Q: What does r²SCAN+U+rVV10 give for tetragonal Rb2TiCl4 (space group I4/mmm)?
A: The hole effective mass in the ab plane is 3.5 m_e.

Q: What does r²SCAN+rVV10 give for rhombohedral CuAlP2Se6 (space group R3)?
A: The hole effective mass in the ab plane is 0.76 m_e and the mh* along c is 25 m_e.

Q: What does r2SCAN give for orthorhombic Nb3Cl7 (space group Cmce)?
A: The hole effective mass along the b axis is 13 m_e, the hole eff. mass (a direction) is 14 m_e and the mh* along c is 20 m_e.

Q: What does r²SCAN+rVV10 give for orthorhombic Fr2Ag2ZrSe4 (space group C222)?
A: The hole eff. mass (a direction) is 0.63 m_e, the mh* along c is 0.70 m_e and the hole effective mass along the b axis is 12 m_e.

Task: estimate the r2SCAN result for Ba3Eu2Si2N6 (space group C2/c).
Answer: hole eff. mass (a direction) 3.6 m_e and hole effective mass along the b axis 13 m_e

Q: What does r²SCAN+rVV10 give for monoclinic Cs2Mg2Te3 (space group C2/m)?
A: The hole effective mass along the b axis is 0.52 m_e, the m*h (16° off [101]) is 5.9 m_e and the m*h (15° off [10−1]) is 10 m_e.

Q: What does r²SCAN+U give for BiZnCoO5 (space group P21/c)?
A: The hole effective mass along the b axis is 5.7 m_e, the mh* along c is 8.2 m_e and the mh* normal to the bc plane is 45 m_e.

Q: What does r2SCAN give for tetragonal Ba2ScO3F (space group P4/nmm)?
A: The hole effective mass in the ab plane is 1.5 m_e.